Computed values

When ZnAlPS in R3m is calculated with r²SCAN, the Zn RMS displacement per axis at 0 K is 0.047 angstrom, the Al RMS displacement per axis at 0 K is 0.051 angstrom, the P RMS displacement per axis at 0 K is 0.048 angstrom and the S RMS displacement per axis at 0 K is 0.049 angstrom.
When Ga2GeS in I-42d (at 600 K) is calculated with r²SCAN, the heat-carrier mean free path (median) is 49 nm, the median phonon group velocity (heat-carrying modes) is 2.5 km/s and the median lifetime of the phonons responsible for heat conduction is 17 ps.
When AsCuSr in P6_3/mmc, No. 194 is calculated with GW (G0W0@HSE06), the VBM quasiparticle weight Z is 0.77 and the QP weight at the CBM is 0.78.
When Cu5K2Te5 in Cmcm, No. 63 is calculated with r²SCAN+rVV10, the mass per unit volume is 5.70 g/cm3, the ΔE vs. competing phases is -2 meV atom⁻¹, the cohesive energy of the solid is 3.34 eV atom⁻¹ and the total density of states (TDOS) at E_F is 0.19 per eV per atom.
When FrCm(SeO4)2 in P-3, No. 147 is calculated with r²SCAN shifted to the HSE06 gap, the E_onset (direct absorption, α = 1/μm) is 5.71 eV, the theoretical onset–gap separation (E_onset − E_gap) is 0.21 eV, the E_onset (direct absorption, α = 10/μm) is 6.43 eV, the 589 nm absorption coefficient due to k-conserving transitions is 0.00 per μm and the theoretical maximum power conversion efficiency of a 0.5 μm thick solar cell from direct absorption is 0.0 %.
When MnO8SbV2 in Cmmm, No. 65 is calculated with r²SCAN+U, the hull distance is 22 meV atom⁻¹, the mass per unit volume is 5.45 g/cm3 and the spin-orbit-corrected formation energy per atom is -2.151 eV atom⁻¹.
We ran r²SCAN+rVV10 on monoclinic Br5KPb2 and found that its hull distance is 0.0 meV atom⁻¹, its cohesive energy of the solid is 3.13 eV atom⁻¹, its mass per unit volume is 5.68 g/cm3 and its spin-orbit-corrected formation energy per atom is -1.234 eV atom⁻¹. Measurements on it find a density of 5.619 g/cm³ (monoclinic).
We ran r²SCAN+rVV10 on GePb4S4Te in R3m, No. 160 and found that its m_h* (ab plane) is 0.22 m₀ and its m_h* along c is 0.15 m₀.